Formula, Space group, Theory, Result
LaY2C6, C2/m, DFT (r2SCAN), elastic tensor component C11 263 GPa; elastic tensor component C12 41.4 GPa; elastic tensor component C13 122 GPa; elastic tensor component C22 165 GPa; elastic tensor component C23 67.1 GPa; elastic tensor component C33 143 GPa
La₂HfSe₅, Pnma, DFT (r2SCAN), elastic tensor component C11 90.8 GPa; elastic tensor component C12 62.7 GPa; elastic tensor component C13 32.5 GPa; elastic tensor component C22 136 GPa; elastic tensor component C23 62.7 GPa; elastic tensor component C33 109 GPa
La₃Mg₇Sn₄, C2/m, DFT (r2SCAN), elastic tensor component C11 111 GPa; elastic tensor component C12 27.0 GPa; elastic tensor component C13 19.8 GPa; elastic tensor component C22 102 GPa; elastic tensor component C23 40.3 GPa; elastic tensor component C33 77.5 GPa
BaAu2Zn2In, P-3m1, DFT (r2SCAN), elastic tensor component C11 119 GPa; elastic tensor component C12 61.8 GPa; elastic tensor component C13 38.7 GPa; elastic tensor component C33 87.8 GPa; elastic tensor component C44 18.8 GPa; elastic tensor component C14 2.2 GPa
LiSi, I41/a, DFT (r2SCAN), elastic tensor component C16 -0.2 GPa
Na₂CuRhO₄, P2/m, DFT (r2SCAN), elastic tensor component C46 4.9 GPa
LaY₃Al₈, R3m, DFT (r2SCAN), elastic tensor component C11 157 GPa; elastic tensor component C12 37.9 GPa; elastic tensor component C13 45.5 GPa; elastic tensor component C33 150 GPa; elastic tensor component C44 65.8 GPa; elastic tensor component C14 7.5 GPa
BaPdSi₂, Pmmn, DFT (r2SCAN), elastic tensor component C44 39.3 GPa; elastic tensor component C55 8.1 GPa; elastic tensor component C66 41.4 GPa
Zr4RuZn3, P4/mmm, DFT (r2SCAN), elastic tensor component C11 194 GPa; elastic tensor component C12 104 GPa; elastic tensor component C13 103 GPa; elastic tensor component C33 167 GPa; elastic tensor component C44 63.9 GPa; elastic tensor component C66 79.2 GPa
SrYAgTe₂Se, Cmcm, r²SCAN+rVV10, elastic tensor component C44 21.8 GPa; elastic tensor component C55 23.8 GPa; elastic tensor component C66 34.4 GPa
ThCoGa, P-62m, DFT (r2SCAN), elastic tensor component C11 163 GPa; elastic tensor component C12 76.8 GPa; elastic tensor component C13 101 GPa; elastic tensor component C33 195 GPa; elastic tensor component C44 54.1 GPa
orthorhombic dimanganese boride, Fddd, DFT (r2SCAN), elastic tensor component C44 176 GPa; elastic tensor component C55 188 GPa; elastic tensor component C66 171 GPa
K₄In₂Si₈O₂₁, P2₁/c, DFT (r2SCAN), elastic tensor component C11 75.3 GPa; elastic tensor component C12 27.3 GPa; elastic tensor component C13 23.5 GPa; elastic tensor component C22 150 GPa; elastic tensor component C23 41.2 GPa; elastic tensor component C33 116 GPa
MnHPO₃, P2₁/c, r²SCAN+U, elastic tensor component C46 -3.0 GPa
La3Ni2P2N3, I4/mmm, DFT (r2SCAN), elastic tensor component C11 245 GPa; elastic tensor component C12 93.2 GPa; elastic tensor component C13 94.5 GPa; elastic tensor component C33 321 GPa; elastic tensor component C44 84.8 GPa; elastic tensor component C66 75.0 GPa
ordered Ba₀.₇₅Ca₀.₂₅Te, P2/c, r²SCAN+rVV10, elastic tensor component C11 59.6 GPa; elastic tensor component C12 17.9 GPa; elastic tensor component C13 25.5 GPa; elastic tensor component C22 59.0 GPa; elastic tensor component C23 25.5 GPa; elastic tensor component C33 51.2 GPa